Simulation summary

When WRu (P1̄, No. 2) is calculated with r2SCAN+SOC, the cell volume is 58.88 Å³, the number of atoms in the cell is 4 and the volume per atom is 14.72 Å³. When CuBO₂ (I4̄2d, No. 122) is calculated with HSE06, the unit cell volume (16 atoms) is 128.5 Å³. We ran r2SCAN on α-Cs2MoO4 (Pnma) and found that its unit cell volume (Z = 4) is 649.6 Å³. When Nb₂Cr₂CN (P4mm, No. 99) is calculated with r2SCAN, the volume of the unit cell is 67.73 Å³ and the number of formula units Z is 1. When Ba₄Ca₈AlPb₃ (Cm, No. 8) is calculated with PBEsol, the conventional cell volume is 1239 Å³ and the number of atoms in the cell is 32. When Zr₂Ir₃Al₂ (R3̄m, No. 166) is calculated with PBEsol, the volume of the unit cell (hexagonal axes) is 361.1 Å³ and the number of formula units Z is 3. We ran r2SCAN+rVV10 on CsAcSe₂ (P6₃/mmc, No. 194) and found that its volume of the conventional unit cell is 305.6 Å³ and its number of formula units Z is 2. When Hg₃SSe₂ (Cc, No. 9) is calculated with LDA, the conventional cell volume (24 atoms) is 647.0 Å³. We ran PET-OMAD-S (machine-learned potential) on Cu3Al5 (Fmm2) and found that its unit-cell volume (32 atoms) is 445.5 Å³. When ScPt₂Cd (Fmmm, No. 69) is calculated with PBEsol (remark: doubtful: it relaxed to a cell whose proportions differ from the given one's by over 8%), the unit cell volume (16 atoms) is 265.6 Å³. We ran PET-MAD-S 1.6 (machine-learned potential) on Ga₂Al₂NAs₃ (P4̄m2, No. 115) and found that its unit cell volume is 155.9 Å³, its number of formula units Z is 1 and its volume per atom is 19.49 Å³. When TiGa₃ (Pm3̄m, No. 221) is calculated with r2SCAN, the conventional cell volume (4 atoms) is 61.68 Å³. We ran r2SCAN on TaW₂Si₆ (I4/mmm, No. 139) and found that its unit cell volume (Z = 2) is 247.5 Å³ and its volume per atom is 13.75 Å³. We ran PBEsol on W₂Ag (Fmmm, No. 69) and found that its unit cell volume is 192.2 Å³ and its number of atoms in the cell is 12. When full-Heusler NbFe2Al (Fm-3m) is calculated with PET-OMat-S (machine-learned potential), the volume of the conventional unit cell (16 atoms) is 207.3 Å³. We ran PET-OMAD-S (machine-learned potential) on TiW₂ (I4/mmm, No. 139) and found that its cell volume V is 94.01 Å³ and its number of formula units Z is 2. We ran HSE06 on samarium monoaluminate (SmAlO₃) (Pnma, No. 62) and found that its cell volume V is 208.4 Å³, its number of formula units Z is 4 and its volume per atom is 10.42 Å³. When Au₆Zn₁₂Sn (R3̄m, No. 166) is calculated with r2SCAN, the unit cell volume (hexagonal axes) is 987.2 Å³, the number of formula units Z is 3 and the volume per atom is 17.32 Å³. We ran PBE+U on Ca₂MgV₂O₇ (Cmc2₁, No. 36) and found that its cell volume V (Z = 4) is 553.9 Å³. We ran r2SCAN on Sr₃Mg₄Y (P4/mmm, No. 123) and found that its cell volume (Z = 1) is 274.6 Å³ and its volume per atom is 34.33 Å³. When PdAuSb₄ (P2₁/c, No. 14) is calculated with r2SCAN, the cell volume V (12 atoms) is 290.8 Å³. We ran LDA on Hf₂VN₃ (P3̄m1, No. 164) (remark: doubtful) and found that its unit cell volume is 60.70 Å³ and its number of atoms in the cell is 6. We ran AM05 on ScAuS2 (P3m1) and found that its unit cell volume is 79.97 Å³, its number of atoms in the cell is 4 and its volume per atom is 19.99 Å³. We ran SCAN+rVV10 on Ba₃Mg₆Pt₃AgAu₂ (Fmm2, No. 42) and found that its volume of the unit cell (60 atoms) is 1399 Å³. When CuSiS3 (Pmma) is calculated with HSE06+D3(BJ), the cell volume V (Z = 2) is 195.1 Å³. We ran PBEsol on ferroelectric orthorhombic hafnium(IV) oxide and found that its volume of the conventional unit cell (Z = 4) is 132.2 Å³. When YTi2BiO6 (I4mm) is calculated with r2SCAN, the unit cell volume (Z = 2) is 313.4 Å³. We ran r2SCAN on SbCl₂F₃ (Cm, No. 8) and found that its unit-cell volume is 272.6 Å³, its number of formula units Z is 2 and its volume per atom is 22.72 Å³. When V₉Te₈ (P1, No. 1) is calculated with MACE-MPA-0 (machine-learned potential), the unit-cell volume is 359.5 Å³ and the number of formula units Z is 1. We ran r2SCAN+rVV10 on In₂TaBr₈ (P1̄, No. 2) and found that its unit cell volume is 355.9 Å³ and its number of atoms in the cell is 11. When KAuTe (Pmma, No. 51) is calculated with r2SCAN+rVV10, the volume of the unit cell (Z = 2) is 197.0 Å³. We ran r2SCAN on Y₂MgRu₅B₂ (P4/mbm, No. 127) and found that its conventional cell volume (20 atoms) is 289.6 Å³ and its volume per atom is 14.48 Å³.